cubic BaAuSi in P2₁3, No. 198 by Meep, on r²SCAN → wire-grid extinction ratio at 365 nm 25.8 dB, wire-grid transmittance at 365 nm 66 %